Simulation summary

With r2SCAN with HSE06's shift, we obtain for glassy Sb46S54 (remark: a learned potential made the glass) a refractive index at 1550 nm of 3.019.
Calculations on glassy Ge13Sb17Te59Se11 with r2SCAN with HSE06's shift (remark: a learned potential made the glass) yield a refractive index at 1550 nm of 4.566.
Calculations on glassy Ge6As14Sb16S64 with r2SCAN with HSE06's shift (remark: a learned potential made the glass) yield a refractive index at 1550 nm of 2.478.
With r2SCAN with HSE06's shift, we obtain for glassy Ge30Se52S18 (remark: a learned potential made the glass) a refractive index at 1550 nm of 2.359.
Calculations on glassy As24Sb16Te36Se24 with r2SCAN with HSE06's shift (remark: a learned potential made the glass) yield a refractive index at 1550 nm of 4.009.
With r2SCAN with HSE06's shift, we obtain for glassy Ge16As20Te35Se29 (remark: a learned potential made the glass) a refractive index at 1550 nm of 3.487.
Calculations on glassy Ge31Sb18Te34Se17 with r2SCAN with HSE06's shift (remark: a learned potential made the glass) yield a refractive index at 1550 nm of 4.601.
With r2SCAN with HSE06's shift, we obtain for glassy Ag23Si26Se51 (remark: a learned potential made the glass) a refractive index at 1550 nm of 2.670.